| formula | space group | case | method | remark | result |
|---|---|---|---|---|---|
| Mg5Pd10Si16 | F-43m | (100) surface, outermost layer 2 Pd, subsurface 2 Mg and, on the other side, outermost layer 2 Si, subsurface 2 Si and MgPd4 | r²SCAN | - | surface energy averaged over both terminations 1.24 J/m2; directionally averaged mean tensile surface stress f 1.8 N/m |
| HfPd2In | Fm-3m | - | GGA-PBEsol | without LO-TO splitting | highest optical phonon frequency at Γ 156 cm^-1 |
| Ca2SnGe2 | P4/mbm | (201) surface, outermost layer Ge, subsurface Ca | r²SCAN | - | work function 3.61 eV |
| Y2RuO6 | P21/c | - | r²SCAN | - | Néel temperature 20 K; magnetic transition temperature from mean-field theory (MFT) 31 K; paramagnetic Curie temperature θp -7.8 K; bandwidth of spin-wave excitations 10 meV; maximum magnon velocity 4.3 km/s; lowest spin-wave speed c_min 1.9 km/s |
| NbSn2S6 | - | neutral v_Sn in a sheet, 36-atom cell | r²SCAN | - | DOS within ~0.4 eV of EF 0.353 states/eV per atom |
| Sc5FeSe6 | P-31m | on the lattice of Sc5FeTe6 | PBEsol+DMFT | - | largest screened d-shell local moment in the paramagnetic phase 2.882 μ_B; maximum short-time (τ = 0) d-shell moment 2.926 μ_B |
| Rb3O4F | I4/mmm | - | r²SCAN | without LO-TO splitting | highest optical phonon frequency at Γ 1220 cm^-1 |
| Nb2CrAg | P4/mmm | - | WC | - | DOS within ~0.2 eV of EF 1.073 states/eV per atom; average band velocity magnitude at EF 2.515 10⁵ m/s |
| KAcTiS4 | P21/m | - | HSE | - | calculated electronic band gap 3.14 eV |
| Be2Sn2As3P | C2 | - | HSE06 + SOC | - | intrinsic thermopower along the most conductive direction at 600 K -75 uV/K; intrinsic thermopower along the most conductive direction at 900 K -52 uV/K; 600 K undoped thermopower along the axis of second-highest σ -192 uV/K; 900 K undoped thermopower along the axis of second-highest σ -120 uV/K; undoped Seebeck coefficient along the third-best conducting direction at 600 K 575 uV/K; undoped Seebeck coefficient along the third-best conducting direction at 900 K 402 uV/K |
| CaAg2SiTe4 | I-42m | - | HSE06 + SOC | - | intrinsic Seebeck coefficient at 900 K with DOS scattering -267 uV/K |
| In7As3Sb4 | C2/m | Sn_In (next to 1 As and 5 Sb), 1 in 21 | r2SCAN+SOC | - | DOS within ~0.4 eV of EF 0.471 states/eV per atom |